Calculated properties

## LiInWF6 (C2/c)
r2SCAN+U results
mean electron effective mass: 11.00 electron masses

## MgLiRbSe2 (I-4m2, No. 119)
vdW-DF-cx results
mean electron effective mass: 0.23 electron masses

## GaNaRb2Cl6 (P-3m1, No. 164)
r2SCAN+rVV10 results
mean electron effective mass: 0.69 electron masses

## NaCuCoF5 (P-1)
r2SCAN+U results
mean electron effective mass: 14.00 electron masses

## Sn3Na2Br8 (C2/m, No. 12)
r2SCAN+rVV10 results
mean electron effective mass: 0.54 electron masses

## MoBi2O6 (Cmce, No. 64)
r2SCAN results
mean electron effective mass: 0.38 electron masses

## ZnMg2Sb2 (P3m1, No. 156)
r2SCAN results
mean electron effective mass: 0.17 electron masses

## H8TiP2F6 (P-3m1, No. 164)
HSE06+D3 results
remark: doubtful
mean electron effective mass: 4.99 electron masses

## Be2CdSe3 (Fdd2, No. 43)
r2SCAN+rVV10 results
mean electron effective mass: 0.25 electron masses

## zinc-blende BeSe (F-43m, No. 216)
r2SCAN+rVV10 results
mean electron effective mass: 0.35 electron masses

## HfZrPtS6 (P3m1)
r2SCAN+D3(BJ) results
mean electron effective mass: 0.63 electron masses

## Zn2LiRbO3 (P4_2/mnm, No. 136)
r2SCAN results
mean electron effective mass: 0.35 electron masses

## MnCu2I4 (I-42m, No. 121)
PBEsol results
mean electron effective mass: 2.54 electron masses

## RbK2TbP2O8 (P-3m1, No. 164)
r2SCAN results
mean electron effective mass: 0.49 electron masses

## TiZrHfS3Se3 (R3, No. 146)
r2SCAN+D3(BJ) results
mean electron effective mass: 0.66 electron masses

## Ca2CrSbO6 (P21/m)
r2SCAN+U results
mean electron effective mass: 1.10 electron masses

## LiYBr4 (P2/m)
TASK results
remark: doubtful
mean electron effective mass: 1.15 electron masses

## NaScTi2O6 (R3)
HSE06 results
remark: doubtful
mean electron effective mass: 1.52 electron masses

## Bi2Ru3Ti2 (R3m, No. 160)
optB88-vdW results
mean electron effective mass: 0.71 electron masses

## Na2CeCu2Se4 (C2/m)
r2SCAN results
mean electron effective mass: 26.00 electron masses

## Li2TeSeO6F2 (Cm)
vdW-DF3-opt2 results
mean electron effective mass: 0.83 electron masses

## C2H6ClN5 (P2_12_12_1, No. 19)
r2SCAN+rVV10 results
mean electron effective mass: 7.90 electron masses

## Na2Cs2P2S6 (C2/m, No. 12)
r2SCAN+rVV10 results
mean electron effective mass: 0.71 electron masses

## MgLi2TiS4 (I-42m)
r2SCAN-L results
mean electron effective mass: 1.40 electron masses